ordered In0.75Ga0.25Sb (P-43m) by r2SCAN+rVV10 (remark: may be too low, without LO-TO splitting) → phonon cutoff frequency 205 cm-1
Sr2ZrSnO6 (P21/c) by DFT-r2SCAN → phonon cutoff frequency 777 cm-1, average phonon frequency 310 cm-1, Debye temperature from the first moment of the phonon density of states 594 K, largest frequency gap in the phonon band structure 104 cm-1, zero-point energy (ZPE) 57.6 meV/atom, mass-specific isochoric heat capacity at 298 K 0.420 J g⁻¹ K⁻¹
LiCa3SbO6 (R-3c) by DFT-r2SCAN → phonon cutoff frequency 728 cm-1, highest long-wavelength LO phonon frequency ωLO 728 cm-1, average phonon frequency 324 cm-1, Debye temperature from the first moment of the phonon density of states 621 K, largest frequency gap in the phonon band structure 61 cm-1, zero-point energy (ZPE) 60.2 meV/atom
CrNbSe4S (P21/m) by r2SCAN+rVV10 → phonon cutoff frequency 367 cm-1, average phonon frequency 188 cm-1, Debye temperature from the first moment of the phonon density of states 360 K, largest frequency gap in the phonon band structure 13 cm-1, zero-point energy (ZPE) 34.9 meV/atom, mass-specific isochoric heat capacity at 298 K 0.328 J g⁻¹ K⁻¹
Sr2NiPtO6 (Cm) by r2SCAN+U (remark: has imaginary modes; may be too low, without LO-TO splitting) → phonon cutoff frequency 698 cm-1
KPr(SeO4)2 (P21/c) by DFT-r2SCAN → phonon cutoff frequency 979 cm-1, highest long-wavelength LO phonon frequency ωLO 979 cm-1, average phonon frequency 372 cm-1, Debye temperature from the first moment of the phonon density of states 714 K, largest frequency gap in the phonon band structure 259 cm-1, zero-point energy (ZPE) 69.2 meV/atom
Cs2Ba2US6 (C2/m) by r2SCAN+rVV10 → phonon cutoff frequency 339 cm-1, average phonon frequency 147 cm-1, Debye temperature from the first moment of the phonon density of states 281 K, largest frequency gap in the phonon band structure 27 cm-1, zero-point energy (ZPE) 27.3 meV/atom, mass-specific isochoric heat capacity at 298 K 0.268 J g⁻¹ K⁻¹
RbSmTe2 (R-3m) by r2SCAN+rVV10 → phonon cutoff frequency 162 cm-1, highest long-wavelength LO phonon frequency ωLO 162 cm-1, average phonon frequency 90 cm-1, Debye temperature from the first moment of the phonon density of states 172 K, largest frequency gap in the phonon band structure 0 cm-1, zero-point energy (ZPE) 16.7 meV/atom
Y2MgZrO6 (P21/c) by DFT-r2SCAN → phonon cutoff frequency 696 cm-1, highest long-wavelength LO phonon frequency ωLO 695 cm-1, average phonon frequency 340 cm-1, Debye temperature from the first moment of the phonon density of states 652 K, largest frequency gap in the phonon band structure 0 cm-1, zero-point energy (ZPE) 63.2 meV/atom
AsTeS2 (P1) by r2SCAN+rVV10 → phonon cutoff frequency 378 cm-1, highest long-wavelength LO phonon frequency ωLO 376 cm-1
Rb2UO4 (I4/mmm) by DFT-r2SCAN → phonon cutoff frequency 780 cm-1, highest long-wavelength LO phonon frequency ωLO 766 cm-1, average phonon frequency 240 cm-1, Debye temperature from the first moment of the phonon density of states 460 K, largest frequency gap in the phonon band structure 8 cm-1, zero-point energy (ZPE) 44.6 meV/atom
LaIn3S6 (P21/m) by DFT-r2SCAN → phonon cutoff frequency 335 cm-1, average phonon frequency 181 cm-1, Debye temperature from the first moment of the phonon density of states 346 K, largest frequency gap in the phonon band structure 0 cm-1, zero-point energy (ZPE) 33.6 meV/atom, mass-specific isochoric heat capacity at 298 K 0.343 J g⁻¹ K⁻¹
Rb3CuO2 (P21/c) by DFT-r2SCAN → phonon cutoff frequency 657 cm-1, highest long-wavelength LO phonon frequency ωLO 657 cm-1, average phonon frequency 171 cm-1, Debye temperature from the first moment of the phonon density of states 328 K, largest frequency gap in the phonon band structure 312 cm-1, zero-point energy (ZPE) 31.8 meV/atom
CuGeAsSe (R3m) by DFT-r2SCAN (remark: may be too low, without LO-TO splitting) → phonon cutoff frequency 295 cm-1
AlSnSbO6 (P-31c) by DFT-r2SCAN → phonon cutoff frequency 785 cm-1, highest long-wavelength LO phonon frequency ωLO 785 cm-1, average phonon frequency 433 cm-1, Debye temperature from the first moment of the phonon density of states 830 K, largest frequency gap in the phonon band structure 18 cm-1, zero-point energy (ZPE) 80.5 meV/atom
LiGaGeO4 (R-3) by DFT-r2SCAN → phonon cutoff frequency 879 cm-1, highest long-wavelength LO phonon frequency ωLO 879 cm-1, average phonon frequency 416 cm-1, Debye temperature from the first moment of the phonon density of states 797 K, largest frequency gap in the phonon band structure 118 cm-1, zero-point energy (ZPE) 77.3 meV/atom
Hg3AsS4Br (P63mc) by DFT-r2SCAN → phonon cutoff frequency 383 cm-1, average phonon frequency 154 cm-1, Debye temperature from the first moment of the phonon density of states 296 K, largest frequency gap in the phonon band structure 83 cm-1, zero-point energy (ZPE) 28.7 meV/atom, mass-specific isochoric heat capacity at 298 K 0.237 J g⁻¹ K⁻¹
CuAlCr4Te8 (F-43m) by r2SCAN+rVV10 (remark: may be too low, without LO-TO splitting) → phonon cutoff frequency 306 cm-1
HfRhBi (F-43m) by DFT-r2SCAN → phonon cutoff frequency 214 cm-1, highest long-wavelength LO phonon frequency ωLO 213 cm-1, average phonon frequency 133 cm-1, Debye temperature from the first moment of the phonon density of states 255 K, largest frequency gap in the phonon band structure 6 cm-1, zero-point energy (ZPE) 24.7 meV/atom
VO (vanadium monoxide) (Pmmn) by r2SCAN+U → phonon cutoff frequency 613 cm-1, highest long-wavelength LO phonon frequency ωLO 613 cm-1, average phonon frequency 347 cm-1, Debye temperature from the first moment of the phonon density of states 667 K, largest frequency gap in the phonon band structure 51 cm-1, zero-point energy (ZPE) 64.6 meV/atom; vs measured: VO (Fm-3m): Debye temperature = 614 K
Zn2Ni3O8 (P63mc) by r2SCAN+U → phonon cutoff frequency 742 cm-1, average phonon frequency 420 cm-1, Debye temperature from the first moment of the phonon density of states 807 K, largest frequency gap in the phonon band structure 11 cm-1, zero-point energy (ZPE) 78.2 meV/atom, mass-specific isochoric heat capacity at 298 K 0.524 J g⁻¹ K⁻¹
K4Re2OCl10 (I4/mmm) by r2SCAN+rVV10 → phonon cutoff frequency 878 cm-1, highest long-wavelength LO phonon frequency ωLO 878 cm-1, average phonon frequency 177 cm-1, Debye temperature from the first moment of the phonon density of states 340 K, largest frequency gap in the phonon band structure 489 cm-1, zero-point energy (ZPE) 33.0 meV/atom
Sr2RhZrO6 (P-1) by DFT-r2SCAN (remark: has imaginary modes; may be too low, without LO-TO splitting) → phonon cutoff frequency 804 cm-1
Mn5B6 (Cmmm) by DFT-r2SCAN → phonon cutoff frequency 899 cm-1, average phonon frequency 447 cm-1, Debye temperature from the first moment of the phonon density of states 857 K, largest frequency gap in the phonon band structure 90 cm-1, zero-point energy (ZPE) 83.1 meV/atom, mass-specific isochoric heat capacity at 298 K 0.552 J g⁻¹ K⁻¹